Computed values

compound & symmetry & functional & result \\
\hline
orthorhombic LaMgNiCd & Cmc2$_1$ & r2SCAN & unit cell volume 348.8 Å³; number of formula units Z 4 \\
rhombohedral SrIn$_2$P$_2$ & R$\bar{3}$m & PET-OMat-S (machine-learned potential) & unit cell volume (hexagonal axes, 15 atoms) 403.3 Å³ \\
tetragonal ThCoBN & P4/nmm & r2SCAN & unit cell volume 98.96 Å³; number of formula units Z 2; volume per atom 12.37 Å³ \\
bct tin & I4/mmm & PBEsol & conventional cell volume (2 atoms) 52.35 Å³; volume per atom 26.18 Å³ \\